First-principles data

Fe3Rh [R-3m] by DFT-r2SCAN → total magnetic moment 9.32 μB per formula unit
CaFe2S4 [I4_1/amd] by DFT-PBE → total magnetic moment 0.00 μB per formula unit
NbAu2 [P6/mmm] by DFT-r2SCAN → total magnetic moment 0.00 μB per formula unit
L12 ScAl3 by DFT-PBEsol → total magnetic moment 0.00 μB per formula unit
Li2PtO2 [Immm] by DFT-r2SCAN → total magnetic moment 0.00 μB per formula unit
CoNi6Al [P4/mmm] by DFT-PBE → total magnetic moment 4.60 μB per formula unit
CuCd2As2O8 [P-1] by mTASK (remark: other calculations of this phase find no net moment) → total magnetic moment 1.00 μB per formula unit
YCo2SiSb [I4mm] by HISS (remark: another spin order may be lower) → total magnetic moment 3.50 μB per formula unit
Cs2K3TlO4 [P2_1/m] by DFT-r2SCAN → total magnetic moment 0.00 μB per formula unit
ScNbC2 [P6_3/mmc] by DFT-r2SCAN → total magnetic moment 0.00 μB per formula unit
NaNdTi2O6 [P-1] by DFT-r2SCAN (remark: 4f moments left out) → total magnetic moment 0.00 μB per formula unit
LaNiSi [I41md] by DFT-r2SCAN → total magnetic moment 0.00 μB per formula unit
Ca4Bi6O13 [Amm2] by DFT-HSE06 → total magnetic moment 0.00 μB per formula unit
brucite-type H2FeO2 by rev-vdW-DF2 (remark: other calculations of this phase find no net moment) → total magnetic moment 4.0 μB per formula unit
Pd3Co2AgIn2 [R3m] by HISS (remark: another spin order may be lower) → total magnetic moment 5.30 μB per formula unit
VW3S7Te [P3m1] by rVV10 (remark: another spin order may be lower) → total magnetic moment 0.85 μB per formula unit